DFT results

- Pt4Sn (I4/m): r2SCAN meta-GGA D(EF) 0.63 per eV per atom
- Au2Y2GeSi (#156): r2SCAN meta-GGA D(EF) 0.27 per eV per atom
- Sn2Au3PdLa2 (#156): r2SCAN meta-GGA D(EF) 0.64 per eV per atom
- Mg6IrZn (I4/mmm): r2SCAN meta-GGA D(EF) 0.28 per eV per atom
- PdRh3Zr4 (#6): r2SCAN meta-GGA D(EF) 0.81 per eV per atom
- RhNiO2 (#166): r2SCAN+U D(EF) 0.38 per eV per atom
- Al11W4 (#2): r2SCAN meta-GGA D(EF) 0.31 per eV per atom
- Ca11Ba (#191): r2SCAN meta-GGA D(EF) 1.16 per eV per atom
- heazlewoodite-type Ni3Se2: r2SCAN meta-GGA D(EF) 0.43 per eV per atom
- Al3ZnAu4La2 (#115): r2SCAN meta-GGA D(EF) 0.58 per eV per atom
- Ca2TaIr4Ge3 (P-4m2): r2SCAN meta-GGA D(EF) 0.58 per eV per atom
- OsTa2B2 (#128): r2SCAN meta-GGA D(EF) 0.38 per eV per atom
- SnY4SbN (#63): r2SCAN+rVV10 D(EF) 0.43 per eV per atom
- Au5La4Ba (#123): r2SCAN meta-GGA D(EF) 0.75 per eV per atom
- HfVFe4 (F-43m): r2SCAN meta-GGA D(EF) 0.83 per eV per atom
- half-Heusler BiNiZr: r2SCAN meta-GGA D(EF) 0.65 per eV per atom
- AlInAg2Pd2Ti2 (#115): r2SCAN meta-GGA D(EF) 0.46 per eV per atom
- Rh3NiY2Ge4 (#115): r2SCAN meta-GGA D(EF) 0.55 per eV per atom
- Al3Ni12W (#123): r2SCAN meta-GGA D(EF) 0.35 per eV per atom
- MnLaOSe2 (#12): r2SCAN meta-GGA D(EF) 0.26 per eV per atom
- Ga4CuPtY2 (#38): r2SCAN meta-GGA D(EF) 0.27 per eV per atom
- Ti2V2Ga3 (Cmmm): r2SCAN meta-GGA D(EF) 0.69 per eV per atom
- MnAu4Sn (P4/mmm): r2SCAN meta-GGA D(EF) 0.30 per eV per atom
- RuMn3 (#71): r2SCAN meta-GGA D(EF) 0.49 per eV per atom